Simulation summary

According to DFT (LDA), Ga₂Al₄As₃Bi₃ (space group P3m1, no. 156) has a unit cell volume (Z = 1) of 318.0 Å³ and a volume per atom of 26.50 Å³.